Simulation summary

WSSe in Pm by GFN1-xTB (tight binding) (remark: doubtful: it relaxed to a cell whose proportions differ from the given one's by over 8%) → volume of the conventional unit cell 214.3 Å³, number of atoms in the cell 12
Mg12As6BiP in R-3m by PBEsol → conventional cell volume (hexagonal axes, Z = 3) 1440 Å³
orthorhombic Co2 Nb1 Zr2 in Immm, orthorhombic by r²SCAN → cell volume V 168.4 Å³, number of formula units Z 2
tetragonal Ba2 O6 Sn1 Zr1 in P4/mmm, tetragonal by PBEsol → conventional cell volume 142.9 Å³, number of atoms in the cell 10
tetragonal Pb2 S1 Se1 in P4mm, tetragonal by rVV10 → unit cell volume 116.0 Å³, number of atoms in the cell 4
tetragonal B1 K3 N2 in I4/mmm, tetragonal by r2SCAN+rVV10 → unit cell volume 231.8 Å³, number of formula units Z 2
cubic copper iodide in F-43m, cubic by r²SCAN → volume of the unit cell 1727 Å³, number of atoms in the cell 64, volume per atom 26.99 Å³
tetragonal Cu1 Pd2 Sn1 in P4/mmm, tetragonal by r²SCAN → unit-cell volume 61.40 Å³, number of atoms in the cell 4
cubic Ir1 Mg1 Ni1 Sc1 in F-43m, cubic by HISS → unit-cell volume (16 atoms) 241.2 Å³
monoclinic Co5 La12 S1 in C2/m, monoclinic by r2SCAN+rVV10 → unit cell volume (36 atoms) 1079 Å³
rhombohedral discandium carbide in R-3m, rhombohedral by LDA → unit cell volume (hexagonal axes) 150.7 Å³, number of atoms in the cell 9
cubic Al1 In3 Sb4 in P-43m, cubic by r2SCAN+rVV10 → unit cell volume 265.5 Å³, number of formula units Z 1, volume per atom 33.19 Å³
tetragonal Cu2 O5 Sc2 Se2 Sr3 in I4/mmm, tetragonal by MACE-MPA-0+D3(BJ) (machine-learned potential) → unit cell volume (28 atoms) 440.4 Å³
NbZrAl4 in F-43m by PET-OMAD-S (machine-learned potential) → volume of the conventional unit cell (Z = 4) 392.6 Å³
monoclinic N5 Nb1 Ta3 in Cm, monoclinic by r²SCAN → unit-cell volume 202.3 Å³, number of atoms in the cell 18
cubic Ba1 Ca1 O6 Ti2 in Fm-3m, cubic by PBE → conventional cell volume (40 atoms) 497.1 Å³
orthorhombic Cd1 F4 Zn1 in Cmmm, orthorhombic by PBE → unit cell volume (12 atoms) 169.4 Å³
orthorhombic Au2 Mo1 Ru2 Ta1 in Amm2, orthorhombic by HISS → unit cell volume 188.9 Å³, number of atoms in the cell 12, volume per atom 15.74 Å³
orthorhombic Ni1 Sn4 in Ccce, orthorhombic by PBE → unit-cell volume 469.2 Å³, number of atoms in the cell 20
Sc2YAlO6 in P-6m2 by SevenNet-l3i5+D3(BJ) (machine-learned potential) → unit cell volume (10 atoms) 123.6 Å³, volume per atom 12.36 Å³
tetragonal Ir1 Ta1 Zr2 in P4_2/mmc, tetragonal by PBEsol → volume of the conventional unit cell (8 atoms) 145.6 Å³
tetragonal Cd1 K1 Sb1 in P4/nmm, tetragonal by HSEsol → cell volume V (6 atoms) 186.4 Å³
HgTe in P6422 by Stillinger-Weber (force field) → unit cell volume 188.0 Å³, number of atoms in the cell 6
tetragonal Al2 Ir1 Ru3 Ti2 in P4/mmm, tetragonal by optB88-vdW → unit-cell volume (Z = 1) 113.8 Å³, volume per atom 14.23 Å³